First-principles data

Ta₄N₅ (I4/m, no. 87) by r2SCAN → unit cell volume 202.0 Å³, number of formula units Z 2
Ba2Mn2BiAs3 (Imm2) by r2SCAN → unit cell volume (Z = 2) 437.6 Å³